Calculated properties

Calculations on orthorhombic Ag5Y6Ge in Cmmm, #65 with DFT-r2SCAN yield an ε2^inter(3 eV) of 8.7 and an ε2^inter(5 eV) of 5.2.